{"compound": "Rb2SrSn2Se4", "space_group": "C2/m", "system": "P substituting for Se (7-fold site), 1 in 12", "method": "HSE06", "substitutional energy [eV]": 2.42}
{"compound": "Y3CuZn3", "space_group": "C2/m", "method": "r2SCAN", "mean Bader atomic volume of yttrium [Å³]": 18.2, "mean Bader atomic volume of copper [Å³]": 20.0, "mean Bader atomic volume of zinc [Å³]": 25.1}
{"compound": "Y4SnTe3", "space_group": "I4/mmm", "method": "HSE06", "calculated fundamental gap including spin–orbit effects [eV]": 0.00}
{"compound": "Si(111) contacted by PdSi, with segregated Pt", "method": "r2SCAN", "interface energy per unit area [J m-2]": 0.36}
{"compound": "AgNO3 (lunar caustic)", "space_group": "R3c", "method": "HSE06+BSE", "ground-state direct-exciton binding energy [eV]": 1.086, "photon energy of the first optically allowed exciton resonance [eV]": 2.629}
{"compound": "Ta3PtN", "space_group": "Pmmm", "method": "MACE-MPA-0 (machine-learned potential)", "G_VRH [GPa]": 71.01, "isotropic Young's modulus in the Voigt–Reuss–Hill (VRH) scheme [GPa]": 193.9, "Poisson's ratio (Voigt–Reuss–Hill average)": 0.365, "polycrystalline longitudinal elastic wave velocity v_l [km s⁻¹]": 4.460, "polycrystalline shear wave velocity [km s⁻¹]": 2.055, "Debye temperature (elastic) [K]": 280.4}
{"compound": "InGeO3", "space_group": "P-31m", "method": "SevenNet-0 (machine-learned potential)", "frequency of the lowest Γ-point optical mode (negative values denote imaginary frequencies) [cm^-1]": 72.98}
{"compound": "BaMgGaSn2", "space_group": "I-4m2", "method": "optB88-vdW", "remark": "doubtful: it includes the strain energy of another functional's geometry", "E_f [eV atom⁻¹]": -0.41}
{"compound": "Sm3Ni6Ga2", "space_group": "Im-3m", "method": "r2SCAN", "ε_2 at 0.5 eV excluding the intraband (Drude) term": 97, "ε_2 at 0.75 eV excluding the intraband (Drude) term": 63, "ε_2 at 1 eV excluding the intraband (Drude) term": 38, "ε_2 at 1.25 eV excluding the intraband (Drude) term": 27, "ε_2 at 1.5 eV excluding the intraband (Drude) term": 35, "ε_2 at 2 eV excluding the intraband (Drude) term": 24}
{"compound": "Y3MgZn4", "space_group": "R-3m", "method": "r2SCAN", "4d-projected electron count per Y site in the occupied bands": 2.7, "normalized first moment of the occupied Y 4d projected density of states about E_F [eV]": -1.77, "3d-projected electron count per Zn site in the occupied bands": 9.9, "normalized first moment of the occupied Zn 3d projected density of states about E_F [eV]": -7.26}
{"compound": "Fm-3m Au(100) on P21/c NdSe2(100)", "method": "r2SCAN+rVV10", "shortest interatomic distance across the interface [Å]": 2.70, "potential step due to the interface dipole [eV]": 0.41}
{"compound": "La2ZnSe4", "space_group": "Fd-3m", "method": "r2SCAN+rVV10 and r2SCAN", "conduction-band Fröhlich electron–phonon coupling constant": 1.03, "electron-polaron binding energy E_b [meV]": 25, "electron-polaron mass m_pol [m₀]": 0.27, "hole–LO-phonon Fröhlich coupling α_h": 2.39, "polaron binding energy for holes [meV]": 60, "effective mass of the hole polaron [m₀]": 2.3}
{"compound": "Ba2MgGa3Sn4", "space_group": "P-4m2", "method": "r2SCAN", "barium electric field gradient (V_zz) [×10²¹ V/m²]": 1.48, "asymmetry parameter η of the Ba EFG tensor": 0.26, "magnitude of C_Q(Ba) [MHz]": 8.43, "position of the highest-frequency peak in the barium NQR spectrum [MHz]": 4.26, "magnesium electric field gradient (V_zz) [×10²¹ V/m²]": -0.25, "asymmetry parameter η of the Mg EFG tensor": 0.00}
{"compound": "CsScMnI6", "space_group": "P312", "system": "+3% biaxial strain in the (0001) plane, other dimensions held", "method": "B1WC", "calculated bandgap energy [eV]": 3.11}
{"compound": "Hg2CdO2(SO4)", "space_group": "P-1", "system": "free holes", "method": "r2SCAN + spin-orbit coupling", "peak relaxation-time-normalized power factor at 300 K [×10¹⁰ W/(m K² s)]": 6.3, "peak relaxation-time-normalized power factor at 600 K [×10¹⁰ W/(m K² s)]": 13, "peak relaxation-time-normalized power factor at 900 K [×10¹⁰ W/(m K² s)]": 15}
{"compound": "Np(SeO3)2 (neptunium(IV) selenite)", "space_group": "P21/c", "method": "r2SCAN", "B/G ratio": 1.69, "compressional wave velocity [km s⁻¹]": 3.74, "transverse speed of sound [km s⁻¹]": 2.15, "average speed of sound [km s⁻¹]": 2.39, "Θ_D [K]": 290, "glass limit of κ_lat [W m⁻¹ K⁻¹]": 0.74}
{"compound": "Ag2AlBS4", "space_group": "I-4", "system": "sulfur on the aluminum site", "method": "r2SCAN with HSE06 band edges", "N_unpaired (q = +2)": 1, "N_unpaired (q = +1)": 0.00, "N_unpaired (q = 0)": 1, "N_unpaired (q = -1)": 0.00, "N_unpaired (q = -3)": 0.00}
{"compound": "NaLiAl2Te4", "space_group": "I-4", "system": "at 300 K", "method": "r2SCAN+rVV10", "phononic part of the thermal conductivity for heat flow along the crystallographic a axis [W m⁻¹ K⁻¹]": 1.6, "phonon thermal conductivity along b [W m⁻¹ K⁻¹]": 1.6, "lattice thermal conductivity along the c axis [W m⁻¹ K⁻¹]": 1.6}
{"compound": "Ca2MoN3", "space_group": "C2/c", "method": "r2SCAN", "E_f [eV atom⁻¹]": -1.06}
{"compound": "La2Cu4Zn5", "space_group": "Fmmm", "method": "r2SCAN", "Drude plasma frequency [eV]": 3.92, "RMS Fermi velocity [×10⁵ m/s]": 4.88, "product of resistivity and mean free path [×10⁻¹⁶ Ω m²]": 16.5, "lowest plasma frequency ω_p [eV]": 3.45, "ω_p,max [eV]": 4.18, "product of resistivity and electron mean free path along the most favourable axis [×10⁻¹⁶ Ω m²]": 14.9}
{"compound": "Li2BeNb2O5", "space_group": "R3m", "method": "DD-r2SCANH with spin-orbit coupling", "calculated bandgap energy [eV]": 2.72}
{"compound": "Li4SrP2", "space_group": "R-3m", "system": "phosphorus vacancy", "method": "r2SCAN with HSE06 band edges", "remark": "further charges may be stable", "luminescence band width at 300 K for capture of an electron by the defect with charge +2 [eV]": 0.35}
{"compound": "LiBi2InO6", "space_group": "R3", "method": "r2SCAN", "electron effective mass for density of states calculations [m₀]": 3.3, "effective density of states in the conduction band at 300 K [per cm³]": 1.5e+20, "spacing of the two lowest CBs [eV]": 2.73, "effective mass (holes) [m₀]": 2.7, "m*_DOS,h [m₀]": 9.5, "effective density of states for holes at T = 300 K [per cm³]": 7.3e+20}
{"compound": "Sr3AsN", "space_group": "Pm-3m", "method": "r2SCAN+rVV10", "mean Bader atomic volume of strontium [Å³]": 20.1, "mean Bader atomic volume of arsenic [Å³]": 50.1, "mean Bader atomic volume of nitrogen [Å³]": 19.5}
{"compound": "ReAlB4", "space_group": "P6/mmm", "method": "HSE06", "cell volume per atom [Å³ per atom]": 8.4}
{"compound": "cotunnite (plumbous chloride)", "system": "free holes", "method": "r2SCAN + spin-orbit coupling", "peak relaxation-time-normalized power factor at 300 K [×10¹⁰ W/(m K² s)]": 16, "peak relaxation-time-normalized power factor at 600 K [×10¹⁰ W/(m K² s)]": 31, "peak relaxation-time-normalized power factor at 900 K [×10¹⁰ W/(m K² s)]": 36}
{"compound": "Lu2Sn2O7", "space_group": "Fd-3m", "method": "r2SCAN", "magnetization M [Bohr magnetons per atom]": 0.00}
{"compound": "2H-barium nickel trioxide", "space_group": "P63/mmc", "system": "oxygen vacancy, in the growth that favours it most", "method": "r2SCAN with HSE06 band edges", "formation energy at the VBM for charge state +2 [eV]": -2.34, "formation energy at the VBM for charge state +1 [eV]": -1.21, "formation energy at the VBM for charge state 0 [eV]": 0.58, "formation energy at the VBM for charge state -1 [eV]": 3.04}
{"compound": "CaSi(BO3)2", "space_group": "R-3", "method": "HSE06", "high-frequency dielectric constant ε_∞": 2.89, "refractive index": 1.70, "refractive index anisotropy (Δn)": 0.092, "normal-incidence reflectance below the band gap": 0.067, "electronic polarizability [Å³ per formula unit]": 8.71}
{"compound": "KNaZn2P2", "space_group": "P-3m1", "method": "PET-OMat-S (machine-learned potential)", "E_f [eV atom⁻¹]": -0.45}
{"compound": "Pd5Bi2", "space_group": "P-1", "system": "neutral palladium vacancy (site 2 of 4), 28-atom cell", "method": "EV93", "DOS within ~0.4 eV of E_F [states/eV per atom]": 0.489}
{"compound": "InSb/Hf0.9Sc0.1O1.95 interface", "method": "r2SCAN with hybrid band edges", "remark": "a learned potential made the glass; this method failed its lab check", "conduction band offset (Hf0.9Sc0.1O1.95 relative to InSb) [eV]": 3.158, "valence band offset (barrier for holes) [eV]": 2.886}